Calculated properties

Calculations on Hf4C3P [R-3m] with r²SCAN yield an average Bader volume of Hf of 11.6 Å^3, an average Bader volume of C of 14.4 Å^3 and an average Bader volume of P of 20.6 Å^3.
With r2SCAN+rVV10, we obtain for the RuO$_{2}$(110) (rutile structure)/Ru(0001) interface a work of separation of 2.62 J/m^2, a work of adhesion (capped at twice the metal surface energy) of 2.62 J/m^2, a θ$_{c}$ of 101 ° and an equilibrium interfacial distance d$_{0}$ of 1.41 angstrom.
With r²SCAN, we obtain for TiNbIn [No. 12] an average Bader charge of Ti of 0.86 e, an average Bader charge of Nb of -0.18 e and an average Bader charge of In of -0.68 e.
Calculations on Fe9Zn2Cd [Cmmm] with HSE (remark: doubtful: it includes the strain energy of another functional's geometry) yield an E$_{mix}$ (ref. Fe$_{3}$Zn and Fe$_{3}$Cd, both P4/mmm) of 90.32 meV/atom.